Computed values

Compound & Space group & Case & Method & Remark & Result \\
\hline
Ag$_2$ZnZrTe$_4$ & I$\bar{4}$ & - & r²SCAN & - & hole effective mass (harmonic mean over directions) 0.526 m_e \\
Mg3Zn2Se5 & C2/m & - & PBEsol & - & conduction-band effective mass 0.26 m_e \\
yellow-phase cesium tin iodide & - & - & r²SCAN+rVV10 & - & hole effective mass along [010] 0.97 m_e; effective mass of holes in the c direction 1.1 m_e; hole eff. mass (a direction) 1.2 m_e \\
orthorhombic BaAu$_2$P$_4$ (111)/orthorhombic Sb$_2$S$_3$ (100) & - & - & r²SCAN+rVV10 & - & minimum distance across the interface d$_{min}$ 2.35 Å \\
AgAu3InGa & P21/m & - & r²SCAN & - & electric field gradient (EFG) V$_{zz}$ at silver nuclei -3.98 ×10²¹ V/m²; electric field gradient (EFG) V$_{zz}$ at indium nuclei -8.48 ×10²¹ V/m²; (V$_{xx}$ − V$_{yy}$)/V$_{zz}$ at the In site 0.02; absolute value of the nuclear quadrupole coupling constant of indium 158 MHz; frequency of the uppermost In NQR line 26.4 MHz \\
CsKAuF$_6$ & Cm & - & r²SCAN & - & volume per atom 17.6 Å^3/atom \\
LiCu2Si3P3S3 & P31m & - & r²SCAN & - & K$_0$ 82 GPa \\
tungsten digermanide & Pnma & CB electrons & r²SCAN + spin-orbit coupling & The undoped crystal's own electrons and holes change the coefficient by 10 μV/K or more up to 10²⁰ per cm³ at 300 K, up to 10²¹ at 600 K and up to 10²¹ at 900 K, and the second set's often at heavier doping and lower temperature too. Those values, of which some even have their sign reversed, hang on the overlap, and on giving electrons and holes the same relaxation time. HSE06 gives these bands no gap & highest power factor normalised by the relaxation time at 300 K 1.4 ×10¹⁰ W/(m K² s); highest power factor normalised by the relaxation time at 600 K 4.9 ×10¹⁰ W/(m K² s); highest power factor normalised by the relaxation time at 900 K 8.8 ×10¹⁰ W/(m K² s) \\
rubidium lead iodide & Pnma & - & r²SCAN and r²SCAN+rVV10 & - & static ε$_r$ 12.2 \\
ordered BaMg$_{0.75}$Cd$_{0.25}$ & Im$\bar{3}$m & - & PBEsol+D3(BJ) & doubtful: it includes the strain energy of another functional's geometry & heat of formation -0.07 eV/atom \\
Tl2PtBr2Cl2 & Pmm2 & - & r²SCAN+rVV10 & - & shear modulus 9.2 GPa; Young's modulus 23.9 GPa; Poisson's ratio (μ) 0.29; density 6.32 g/cm³; B 19.2 GPa; universal anisotropy 0.28 \\
K3Fe5(PO4)6 & C2/c & - & HSE06 & - & largest absolute integrated magnetization in any Fe atomic sphere 4.08 μ_B; largest absolute integrated magnetization in any O atomic sphere 0.12 μ_B \\
LaAgAs & P6$_3$/mmc & - & r²SCAN & - & distance between the nearest silver and arsenic atoms 2.56 Å; distance between the nearest lanthanum and arsenic atoms 3.32 Å \\
Hf$_4$GaSi$_3$ & Pmm2 & - & r²SCAN & metallic, and in good metals electrons carry most of the heat & B/G 1.64; longitudinal wave velocity 5.16 km/s; shear sound velocity 2.99 km/s; average acoustic velocity 3.32 km/s; Debye temp. 382 K; theoretical minimum κ$_L$ 0.93 W m⁻¹ K⁻¹ \\
thulium phosphate & I4$_1$/amd & CB electrons & r²SCAN + spin-orbit coupling & - & absolute Seebeck coefficient S(T = 900 K) at doping level N = 1e+18 cm⁻³ -794 uV/K; absolute Seebeck coefficient S(T = 900 K) at doping level N = 1e+19 cm⁻³ -596 uV/K; absolute Seebeck coefficient S(T = 900 K) at doping level N = 1e+20 cm⁻³ -400 uV/K; absolute Seebeck coefficient S(T = 900 K) at doping level N = 1e+21 cm⁻³ -213 uV/K \\
thorium tritelluride & P2$_1$/m & - & r²SCAN + spin-orbit coupling & The undoped crystal's own electrons and holes change the coefficient by 10 μV/K or more up to 10¹⁹ per cm³ at 600 K and up to 10²⁰ at 900 K, and the second set's often at heavier doping and lower temperature too. Those values, of which some even have their sign reversed, hang on the gap, and on giving electrons and holes the same relaxation time. r2SCAN usually makes a gap too narrow & undoped Seebeck coefficient along the best-conducting direction at 300 K -906 uV/K; undoped Seebeck coefficient along the best-conducting direction at 600 K -575 uV/K; undoped Seebeck coefficient along the best-conducting direction at 900 K -445 uV/K; 300 K undoped thermopower along the axis of second-highest σ 913 uV/K; 600 K undoped thermopower along the axis of second-highest σ 544 uV/K; 900 K undoped thermopower along the axis of second-highest σ 436 uV/K \\